Simulation summary

potassium copper zirconium telluride (KCuZrTe3) (space group Cmcm) / r²SCAN / volume of the conventional unit cell (Z = 4): 715.2 Å³ / volume per atom: 29.80 Å³
tin lead hafnium oxide (SnPbHf2O6) (space group Amm2) / GGA-PBEsol / unit cell volume (Z = 2): 275.5 Å³